Simulation summary

Compound, Symmetry, Functional, Result
NaCaPr₆Ni₁₆In₁₆, C2/m, GGA-PBEsol, volume of the unit cell 1576 Å³; number of atoms in the cell 80; volume per atom 19.70 Å³
Tl₂Mn₂O₇, Fd3̄m, PBE+U, unit-cell volume 1023 Å³; number of atoms in the cell 88
GaSiP, Cm, PET-OMat-S (machine-learned potential), unit-cell volume 248.7 Å³; number of formula units Z 4
Sc₅Ti₄N₇, C2/m, r²SCAN, cell volume 381.8 Å³; number of formula units Z 2
LiBSe₂, I4̄2d, r²SCAN, unit cell volume (Z = 4) 284.5 Å³; volume per atom 17.78 Å³
ScGa2AlO6, R3, GGA-PBEsol, unit cell volume (hexagonal axes) 295.1 Å³; number of atoms in the cell 30
MgCu4O5, R3m, GGA-PBE, "volume of the unit cell (hexagonal axes, Z = 3) 352.7 Å³; volume per atom 11.76 Å³"
Ba₂Ca₂Au₄BiSb₃, Cm, r²SCAN, cell volume 686.3 Å³; number of atoms in the cell 24; volume per atom 28.60 Å³
Ta₂GaGe, R3m, TM, cell volume (hexagonal axes) 198.8 Å³; number of atoms in the cell 12
CsCuSe, Cmcm, HSE, conventional cell volume 525.2 Å³; number of atoms in the cell 12; volume per atom 43.77 Å³
Cs2NaTa3O9, P-3m1, HSE, cell volume V 198.8 Å³; number of formula units Z 1
Mg3SeTe2, I-4m2, GGA-PBEsol, unit cell volume 369.7 Å³; number of formula units Z 2
ordered Sr₀.₂Ca₀.₈O, R3̄m, r²SCAN, "unit cell volume (hexagonal axes, 30 atoms) 432.9 Å³"
CoOsS₄, P2₁/c, r²SCAN, volume of the conventional unit cell (12 atoms) 175.4 Å³
Ta3Ir13, P4/mmm, GGA-PBE, unit cell volume 239.5 Å³; number of atoms in the cell 16; volume per atom 14.97 Å³
ZnTe, F-43m, MACE-MPA-0+D3(BJ) (machine-learned potential), unit cell volume (8 atoms) 229.0 Å³